{"compound": "ZnGe2(NH3)2(CH3)2S4", "space_group": "I2_12_12_1, orthorhombic", "method": "HSE06 hybrid DFT", "volume of the conventional unit cell (Z = 4) [Å³]": 1971, "volume per atom [Å³]": 21.42}